Computed values

CuGe2Te4 in P-42m
functional: r²SCAN+rVV10
Cu 3d contribution to N(E_F) in states per eV per Cu atom: 0.13
Ge 4s contribution to N(E_F) in states per eV per Ge atom: 0.27
Ge 4p contribution to N(E_F) in states per eV per Ge atom: 0.17
Te 5s contribution to N(E_F) in states per eV per Te atom: 0.026
Te 5p contribution to N(E_F) in states per eV per Te atom: 0.41

Y8CuSe7 in Fm-3m
functional: r2SCAN
Y 4d contribution to N(E_F) in states per eV per Y atom: 0.87
Cu 3d contribution to N(E_F) in states per eV per Cu atom: 0.11
Se 4p contribution to N(E_F) in states per eV per Se atom: 0.10

orthorhombic PuTcB2 in Pnma
functional: r2SCAN
Pu 6d contribution to N(E_F) in states per eV per Pu atom: 0.19
Pu 5f contribution to N(E_F) in states per eV per Pu atom: 0.90
Tc 4d contribution to N(E_F) in states per eV per Tc atom: 0.45
B 2p contribution to N(E_F) in states per eV per B atom: 0.091

tetragonal CsCo2As2 in I4/mmm
functional: r2SCAN
Co 3d contribution to N(E_F) in states per eV per Co atom: 0.52
As 4s contribution to N(E_F) in states per eV per As atom: 0.003
As 4p contribution to N(E_F) in states per eV per As atom: 0.29